Calculated properties

Formula  Space group  Theory  Maximum phonon frequency (r2SCAN) [cm-1]  Lattice vibrational entropy (r2SCAN, T = 298 K) [J/(mol K)]  Largest imaginary phonon frequency (r2SCAN, given as negative, 0 if none) [cm-1]  RMS displacement of Sb along one axis at 0 K (r2SCAN) [Å]  Average vibrational frequency of Sb (r2SCAN) [cm-1]  Mean force constant of Sb (r2SCAN) [N/m]
Ni7SbAs2  I4/mmm  r²SCAN+rVV10, harmonic  308  313  0  0.0333  152  188